Simulation summary

We ran r²SCAN with spin–orbit coupling on Co5 Mn6 Zn1 [Cmmm] and found that its MAE is 0.010 meV per magnetic atom, its magnetic hardness parameter κ is 0.19 and its spin-only magnetisation is 2.14 T.
When the interface between iridium(111) and lead tungstate (001) is calculated with r²SCAN+rVV10 with HSE06 band edges, the n-type Schottky barrier height is 2.07 eV.